DFT results

crystal & symmetry & system & theory & remark & magnetic moment per atom [μB/atom] & experiment \\
\hline
In$_4$CrMgSe$_8$ & No. 160 & - & HSE06 & - & 0.27 & - \\
OsK$_2$O$_2$F$_4$ & No. 139 & - & r2SCAN+rVV10 & - & 0.00 & - \\
Cr$_2$Sr$_2$OSe$_2$F$_2$ & No. 139 & P = 12 GPa & r2SCAN & - & 0.89 & - \\
AuCu$_2$Te$_3$ & No. 63 & - & r2SCAN+D4 & - & 0.00 & - \\
Zr3V2Ga4 & Pnma & - & r2SCAN & - & 0.00 & - \\
Mn$_6$Ge$_2$N & No. 115 & - & r2SCAN & - & 0.00 & - \\
Cu3Au-type MnNi$_3$ & - & - & LDA & - & 0.96 & saturation moment per atom = 1.1 μB (Cu3Au type, 0 K, ordered state) \\
Co$_2$Sr$_3$O$_5$Br$_2$ & No. 64 & - & HSE06+D3 & - & 0.00 & - \\
W2S5 & Amm2 & - & r2SCAN+rVV10 & the magnetic order is undecided & 0.00 & - \\
ZnMgAgF$_6$ & No. 15 & - & r2SCAN & - & 0.00 & - \\
ScCe$_2$LiS$_5$ & No. 36 & - & r2SCAN & - & 0.22 & - \\
FeMn$_3$Y$_2$Si$_4$ & No. 115 & - & PBEsol & - & 0.60 & - \\
GaFe$_4$Mn & No. 2 & - & r2SCAN & - & 2.31 & - \\
CdTe & No. 223 & - & r2SCAN+rVV10 & - & 0.00 & - \\
VSe$_2$ & No. 166 & - & rVV10 & - & 0.26 & - \\
Hf$_3$O$_5$ & No. 2 & - & r2SCAN & - & 0.01 & - \\
InNi$_2$BiO$_6$ & No. 146 & - & r2SCAN+U & - & 0.00 & - \\
BiTlSi$_2$O$_6$ & No. 15 & - & r2SCAN & - & 0.00 & - \\
Li$_6$NiFeC$_2$O$_{14}$P$_2$ & No. 6 & - & r2SCAN+U & - & 0.00 & - \\
RhGa$_3$Au$_4$O$_8$ & No. 194 & - & r2SCAN & - & 0.00 & - \\
CoNiAgCu & Pmm2 & -1% uniaxial strain along [001] & r2SCAN & - & 0.64 & - \\
In$_9$Pt$_4$Sc$_{11}$ & No. 65 & - & r2SCAN & - & 0.03 & - \\
Co$_3$Fe$_5$ & No. 166 & - & r2SCAN & - & 2.39 & - \\
Y3TaN4 & Cmmm & - & r2SCAN & - & 0.00 & - \\
HfWO5 & P-1 & - & r2SCANh & - & 0.00 & - \\
Gd$_5$Si$_3$ & No. 193 & - & PBE & - & 4.68 & - \\
Ba$_3$C & No. 193 & - & r2SCAN+D3 & - & 0.00 & - \\
Mo$_2$V$_4$O$_{13}$ & No. 1 & - & r2SCAN+U & - & 0.32 & - \\
Al$_2$IrFe & No. 139 & - & r2SCAN & - & 0.22 & - \\
ZrSc$_2$O & No. 194 & - & r2SCAN & - & 0.00 & - \\
AlZr$_4$C$_2$ & No. 63 & - & r2SCAN & - & 0.00 & - \\
orthorhombic MgCoCrO4 & Imma & - & r2SCAN+U & - & 0.00 & - \\